First-principles data

Sc<sub>2</sub>ZrPd<sub>5</sub> [Pbam] / r2SCAN / quadrupole coupling size (Zr) 30.7 MHz / highest NQR line (Zr) 8.72 MHz